O4 Ti1 V2 [Fd-3m] was studied in Boltzmann equation in r2SCAN+U (remark: without scattering by spins), where its ratio of the best direction's lattice thermal conductivity to the worst's at 300 K by the Boltzmann equation in r2SCAN+U equals 1.00, its lattice thermal conductivity in its worst direction at 300 K by the Boltzmann equation in r2SCAN+U equals 29.79 W/(m K), its mean lattice thermal conductivity at 300 K by the Boltzmann equation in r2SCAN+U equals 29.79 W/(m K) and its mean lattice thermal conductivity in r2SCAN+U at 300 K in grains of 50 nm equals 11.8 W/(m K). Within Boltzmann equation in r2SCAN+U, CaCo3O(PO4)3 [P21/m] (remark: without scattering by spins) is found to have a ratio of the best direction's lattice thermal conductivity to the worst's at 300 K by the Boltzmann equation in r2SCAN+U of 1.79, a lattice thermal conductivity in its worst direction at 300 K by the Boltzmann equation in r2SCAN+U of 1.48 W/(m K), a mean lattice thermal conductivity at 300 K by the Boltzmann equation in r2SCAN+U of 1.96 W/(m K) and a mean lattice thermal conductivity in r2SCAN+U at 300 K in grains of 50 nm of 1.6 W/(m K). Within Boltzmann equation in r2SCAN+U, O'3-sodium nickel oxide [C2/m] (remark: without scattering by spins) is found to have a ratio of the best direction's lattice thermal conductivity to the worst's at 300 K by the Boltzmann equation in r2SCAN+U of 3.62, a lattice thermal conductivity in its worst direction at 300 K by the Boltzmann equation in r2SCAN+U of 8.35 W/(m K) and a mean lattice thermal conductivity in r2SCAN+U at 300 K of 17.3 W/(m K).